DFT results

* monoclinic BaAs2 [Pc]: a learned potential, harmonic, at constant volume, without any electrons' part, on a structure that the potential relaxed and DFT didn't harmonic heat capacity at 298 K by a learned potential 72.3 J/(mol K)